Computed values

We ran r2SCAN+SOC on MgYAlGe₂ [P3m1, No. 156] and found that its unit cell volume (5 atoms) is 108.8 Å³.
We ran r2SCAN+D3(BJ)-ATM on A15 Ti₃Ir and found that its unit cell volume (8 atoms) is 123.5 Å³.
When CaLa₁₄Y [P4/mmm, No. 123] is calculated with r²SCAN, the unit cell volume is 603.0 Å³ and the number of atoms in the cell is 16.
We ran r²SCAN on Bi₂CmO₄Br [P4/mmm, No. 123] and found that its unit cell volume is 144.5 Å³ and its number of atoms in the cell is 8.